Calculated properties

crystal	space group	theory	remark	total spin moment [μB/formula unit]
Ti3FeRu2	P4/mmm	r2SCAN	-	0.00
Gd3ZrO	P-4m2	PBEsol+U	-	0.00
B3P4N3Se2	P3	r2SCAN	-	0.00
Be2B2O5	Cmc21	HSE06	-	0.00
Na2InGaTe4	I-4	HSE06+D3	-	0.00
D03-ordered triiron aluminide	-	PBE	-	5.95
Li2IrTeSe5	P21/c	r2SCAN	-	0.00
LiLuO2	Pbca	HSE06	-	0.00
MgFeO2	C2/m	HSEsol	not the ground state	0.00
InVSe4	P2/m	PBEsol	-	0.32
Cs2MnFe3As4	C222	r2SCAN	the magnetic order is undecided	1.0
Cu2Ni2Mo3O12	Pnma	r2SCAN	-	0.00